DFT results

Formula	Space group	Theory	Remark	Result
ZrNbO3(PO4)	P-3	DFT (r2SCAN)	-	unit cell volume (20 atoms) 364.0 Å³; volume per atom 18.20 Å³
rhombohedral Al4HgSSb4	R3m	mBEEF	-	unit cell volume (hexagonal axes) 864.2 Å³; number of formula units Z 3; volume per atom 28.81 Å³
LaWO3N	Cc	r²SCAN+rVV10	-	unit cell volume (24 atoms) 340.3 Å³
tetragonal CoCuTi	I4mm	EAM (force field)	doubtful: it relaxed to a cell whose proportions differ from the given one's by over 8%	unit cell volume 80.51 Å³; number of atoms in the cell 6